Simulation summary

K2NiF4-type HfO$_4$Sr$_2$, strontium vacancy ($\mathrm{V_{Sr}}$) by hybrid DFT (HSE06) (remark: The perfect crystal gains by a distortion that a defect or a carrier set off in another calculation, so it is probably unstable at 0 K, and these numbers are for the undistorted form) → (0/2-) transition level above the valence band 1.17 eV, (0/2-) transition level below the conduction band 4.09 eV
La$_2$PdRu in P4/mmm by DFT (r2SCAN) → occupation n_5d per La atom 2.1, lanthanum 5d band centre (filled states only, Fermi level at zero) -2.23 eV, occupation n_4f per La atom 0.2, lanthanum 4f band centre (filled states only, Fermi level at zero) -1.70 eV, occupation n_4d per Ru atom 7.4, ruthenium 4d band centre (filled states only, Fermi level at zero) -1.67 eV
CrFeCoPb in F-43m by PBEsol+DMFT → highest long-lived on-site d-electron moment in the paramagnetic (PM) phase 3.423 μ_B, largest instantaneous d-electron local moment 3.692 μ_B
tetragonal Mn2Sb in P4/nmm by DFT (r2SCAN) → magnetisation μ$_{0M}$ 0.18 T, spin polarization at the Fermi level 52 %; vs measured: saturation magnetisation = 0.29 T (tetragonal Fe2As type, 298 K)
GaHo$_4$S$_9$Sb in Aea2 by DFT (r2SCAN) → energy separation between the two highest valence bands 0.00 eV
glaucochroite (CaMnO$_4$Si), T/K = 600 by r2SCAN+U → median mean free path of heat-carrying phonons 14 nm, v$_{median}$ of heat-carrying phonons 3.4 km s⁻¹, median phonon lifetime (heat-carrying modes) 3.6 ps
BrCsF$_2$ in Pnma by hybrid DFT (HSE06) → calculated band gap 5.14 eV
C$_{16}$H$_8$I$_2$N$_2$O$_2$ in P2$_1$/c by r2SCAN+rVV10 → occupation n_2p per C atom 2.5, C 2p-band center vs. VBM (occupied states) -5.60 eV, occupation n_1s per H atom 0.6, H 1s-band center vs. VBM (occupied states) -6.99 eV, occupation n_2p per O atom 4.6, O 2p-band center vs. VBM (occupied states) -4.22 eV
AlPSb (Sb fraction 0.125)/GaAs heterojunction, pseudomorphic on GaAs(001) by HSE06 with spin–orbit coupling → ΔE$_c$ (second layer relative to the first layer) 0.239 eV, ΔE$_v$ (first layer relative to the second layer) -0.538 eV, calculated band gap of the first layer 1.603 eV, calculated band gap of the second layer 1.304 eV
K$_6$Na$_2$MnW$_6$O$_{24}$·12H$_2$O in R$\bar{3}$m by r2SCAN with spin–orbit coupling → magnetic anisotropy constant K 0.031 MJ/m³, E$_{MAE}$ 0.17 meV per magnetic atom
O$_{11}$Se$_2$V$_2$ in C2/c by DFT (r2SCAN) → elastic constant C$_{11}$ 112 GPa, elastic constant C$_{12}$ 41.4 GPa, elastic constant C$_{13}$ 13.2 GPa, elastic constant C$_{22}$ 90.0 GPa, elastic constant C$_{23}$ 16.6 GPa, elastic constant C$_{33}$ 40.4 GPa
BaNi$_2$O$_7$Sn$_2$ in I4/mmm by hybrid DFT (HSE06) (remark: not the ground state) → atomic volume 12.2 A^3/atom
FePdSb$_2$Ti$_2$ in I$\bar{4}$2d by DFT (r2SCAN) → fractional change in magnetic moment per fractional change in volume 15.3, bulk modulus 106 GPa
CaRuIrGe2 in I-4m2 by DFT (r2SCAN) → resistivity–mean free path product along the worst axis 20.7 ×10⁻¹⁶ Ω m²
Ca2Ga6Al in P-3m1 by DFT (r2SCAN) → elastic constant C$_{11}$ 102 GPa, elastic constant C$_{12}$ 41.6 GPa, elastic constant C$_{13}$ 34.1 GPa, elastic constant C$_{33}$ 130 GPa, elastic constant C$_{44}$ 32.8 GPa, elastic constant C$_{14}$ -7.4 GPa
Al$_2$As$_3$In$_2$Sb in R3m, +3% [1$\bar{1}$00] uniaxial strain by DFT (r2SCAN) → lowest ω$_{opt}$(Γ) (< 0 if imaginary) 31.57 cm^-1
Ag$_2$AuBa$_6$Rh in P2$_1$/c by DFT (r2SCAN) → orbital-resolved DOS at E$_F$ for Ba 5d (eV⁻¹ per Ba atom) 0.68, orbital-resolved DOS at E$_F$ for Rh 4d (eV⁻¹ per Rh atom) 0.13, orbital-resolved DOS at E$_F$ for Ag 4d (eV⁻¹ per Ag atom) 0.015, orbital-resolved DOS at E$_F$ for Au 5d (eV⁻¹ per Au atom) 0.024
PS$_4$Sr$_6$ in Cmcm by r2SCAN+rVV10 → number of interstitial electrons per formula unit 0.30
ScMg5Pd2 in Immm by DFT (r2SCAN) → absorption cross section per particle volume (C$_{abs}$/V) for a small sphere immersed in water, 400 to 700 nm 22 μm²/μm³, absorption cross section per particle volume (C$_{abs}$/V) for a small sphere immersed in water, 700 to 1350 nm 3.2 μm²/μm³
ScRuZn2 in I4/mmm by DFT (r2SCAN) → occupation n_3d per Sc atom 2.1, scandium 3d band centre (filled states only, Fermi level at zero) -2.39 eV, occupation n_4d per Ru atom 7.8, ruthenium 4d band centre (filled states only, Fermi level at zero) -2.04 eV, occupation n_3d per Zn atom 9.9, zinc 3d band centre (filled states only, Fermi level at zero) -7.46 eV
AuCr$_2$Pd$_9$ in P4/mmm by DFT (r2SCAN) (remark: metallic, and in good metals electrons carry most of the heat) → ratio of bulk modulus to shear modulus 3.28, longitudinal speed of sound 4.55 km s⁻¹, transverse acoustic velocity 2.12 km s⁻¹, average elastic wave velocity v$_m$ 2.38 km s⁻¹, Debye temperature θ$_D$ 288 K, minimum lattice thermal conductivity 0.80 W/m·K
I$_3$O$_9$Tl in R$\bar{3}$ by r2SCAN and r2SCAN+rVV10 → static ε$_r$ 14.8
AuHfPd in C2/m by DFT (r2SCAN) → electric field gradient V$_{zz}$ at Pd -6.39 ×10²¹ V/m², η$_Q$(Pd) 0.31, unsigned quadrupole coupling constant (QCC) of Pd 102 MHz, highest NQR transition frequency for Pd 30.0 MHz
A15 SbTi$_3$ by DFT (r2SCAN) → maximum local magnetic moment 0.59 μ_B, magnetisation μ$_{0M}$ 0.42 T, absolute spin polarisation at the Fermi level 3 %, lowest energy among non-FM spin configurations, referenced to FM 13.1 meV per magnetic atom
double half-Heusler InNi$_2$SbTi$_2$, T/K = 600 by DFT (r2SCAN) → frequency below which phonons contribute 50% of κ$_L$ in 100 nm grains 77 cm^-1, frequency below which phonons contribute 90% of κ$_L$ in 100 nm grains 129 cm^-1
AsBiSe$_3$ in R3m, P = 3 GPa by rVV10 → lowest ω$_{opt}$(Γ) (< 0 if imaginary) 50.02 cm^-1
ordered Hf$_{0.25}$Zr$_{0.75}$Pd$_3$ in P4/mmm by DFT (r2SCAN) → minimum hafnium–palladium bond distance d$_{min}$ 2.81 angstrom, Pd–Pd nearest-neighbor distance 2.81 angstrom, minimum zirconium–palladium bond distance d$_{min}$ 2.82 angstrom
Al$_4$As$_3$In$_3$P$_4$ in R3m, P = 1.5 GPa by DFT (PBEsol) → atomic volume 23.1 A^3/atom
GaMn$_3$ in P6$_3$/mmc by rMGGAC (remark: not the ground state) → calculated band gap 0.00 eV; vs measured: GaMn3 (tetragonal DO22, I4/mmm): band gap = 0 eV (a metal, no gap)
Nb$_2$Se$_3$ in C2/m by DFT (r2SCAN) → bulk elastic modulus 66 GPa
NiZn2Al in Pm by DFT (r2SCAN) → atomic volume 13.2 A^3/atom
MoN$_8$Ti$_7$ in Fm$\bar{3}$m by DFT (r2SCAN) → avg. Bader vol. (Ti) 7.6 Å3, avg. Bader vol. (Mo) 11.5 Å3, avg. Bader vol. (N) 11.0 Å3